Within r2SCAN, the V-Ni-Cu-Zn compound VNi<sub>12</sub>CuZn<sub>2</sub> (P4/mmm) is found to have an energy above the convex hull of competing phases of 26 meV/atom and an electronic density of states at the Fermi level N(E<sub>F</sub>) of 0.70 per eV per atom.
the zirconium copper phosphide ZrCu<sub>2</sub>P<sub>2</sub> (P-3m1) was studied in r2SCAN, where its reflectance at 450 nm equals 48 %, its reflectance at 550 nm equals 45 %, its reflectance at 633 nm equals 43 % and its reflectance at 650 nm equals 43 %.